r²SCAN+U+rVV10 run on Cu2Si2O5 (Ccc2) finished: unit cell volume = 529.6 Å³, number of atoms in the cell = 36, volume per atom = 14.71 Å³
r²SCAN+SOC run on rock-salt HfN (Fm-3m) finished: volume of the unit cell (8 atoms) = 91.87 Å³
r2SCAN run on AlB2-type magnesium diboride (P6/mmm) finished: volume of the unit cell (3 atoms) = 28.71 Å³
CAM-B3LYP run on Sn3Mg3Se5Te (P3m1) finished: volume of the conventional unit cell = 400.3 Å³, number of formula units Z = 1, volume per atom = 33.36 Å³
r2SCAN run on GeSi5P4 (C2/m) finished: unit cell volume = 893.6 Å³, number of atoms in the cell = 40, volume per atom = 22.34 Å³
LDA run on K3NaSn3Se8 (P4/nbm) finished: unit cell volume (Z = 2) = 838.8 Å³, volume per atom = 27.96 Å³
PBEsol run on La2Si2O7 (lanthanum disilicate) (P4_32_12) finished: unit cell volume = 604.7 Å³, number of atoms in the cell = 44, volume per atom = 13.74 Å³
r2SCAN run on CaNi2Cu3 (Cmmm) finished: cell volume (12 atoms) = 168.6 Å³
r2SCAN run on LiBO2 (Aem2) finished: unit cell volume = 151.5 Å³, number of formula units Z = 4, volume per atom = 9.470 Å³
EAM (force field) run on NiAl (nickel monoaluminide) (P2_13) finished: cell volume = 96.17 Å³, number of atoms in the cell = 8
PBEsol run on Cu15Ge4 (I-43d) finished: unit-cell volume (Z = 4) = 923.4 Å³, volume per atom = 12.15 Å³
PET-MAD-S 1.6 (machine-learned potential) run on ordered Cd0.5Hg0.5S0.75Te0.25 (Pm) finished: volume of the unit cell (8 atoms) = 223.3 Å³
PBE run on BiAlO3 (Pmm2) finished: volume of the conventional unit cell (Z = 1) = 64.53 Å³
r2SCAN run on Pt5PdSi3 (Amm2) finished: unit cell volume = 260.4 Å³, number of atoms in the cell = 18
revPBE run on wurtzite lithium chloride finished: unit cell volume (4 atoms) = 89.01 Å³, volume per atom = 22.25 Å³
r2SCAN run on ScCu2 (I4/mmm) finished: unit-cell volume = 88.98 Å³, number of formula units Z = 2, volume per atom = 14.83 Å³
r2SCAN run on Ca6InGaO2 (Fm-3m) finished: unit cell volume (40 atoms) = 893.3 Å³
r2SCAN run on La2Pt4In5 (Fmmm) finished: unit cell volume = 1005 Å³, number of atoms in the cell = 44
r2SCAN run on Ag2HgSiS4 (Pmn2_1) finished: unit-cell volume (Z = 2) = 358.1 Å³, volume per atom = 22.38 Å³
SCAN run on BaSn2O3 (Cmcm) finished: cell volume (24 atoms) = 495.6 Å³
r2SCAN run on MgAgAs (Pnma) finished: unit-cell volume (Z = 8) = 454.3 Å³
rev-vdW-DF2 run on Al3B5N8 (Pmm2) finished: cell volume (Z = 1) = 165.4 Å³
PBEsol run on InGaAlP3 (C222_1) finished: unit cell volume = 525.1 Å³, number of atoms in the cell = 24, volume per atom = 21.88 Å³
PBEsol run on ordered Cu2Si0.5Ge0.5S3 (P1) finished: volume of the unit cell (12 atoms) = 210.3 Å³, volume per atom = 17.52 Å³